First-principles data

- La6IrZn5 (space group Cmmm, #65): r2SCAN meta-GGA wavelength (dip in reflectance) 700 nm, reflectance (dip in reflectance) 57 %
- Li4Hg (space group I4/m, #87): r2SCAN meta-GGA wavelength (dip in reflectance) 410 nm, reflectance (dip in reflectance) 50 %
- Y3RhIr2ZnSn2 (space group Amm2, #38): r2SCAN meta-GGA wavelength (dip in reflectance) 580 nm, reflectance (dip in reflectance) 44 %
- Y8P4Se3S (space group R-3m): r2SCAN meta-GGA wavelength (dip in reflectance) 630 nm, reflectance (dip in reflectance) 7 %